DFT results

| compound | symmetry | system | method | result |
|---|---|---|---|---|
| Hf₂Ta₂Ru | I4/mmm, #139 | - | r2SCAN meta-GGA | computed electronic band gap Eg with SOC included 0.00 eV |
| Cu₀.₈₇₅Ag₀.₁₂₅AlTe₂ | I-42d, #122 | random substitutional alloy | HSE06 hybrid DFT | computed electronic band gap Eg with SOC included 2.06 eV; computed band gap bowing parameter 0.31 eV |